First-principles data

compound  symmetry  theory  unit-cell volume (hexagonal axes, Z = 6) [Å³]
rhombohedral Fe5Mo3O12  R-3, No. 148  r²SCAN+U  1304